## NaRuO<sub>4</sub> (I4<sub>1</sub>/a, #88)
DFT (r2SCAN) results
d<sub>NN</sub>(Ru–O): 1.73 angstrom
d<sub>NN</sub>(Na–O): 2.48 angstrom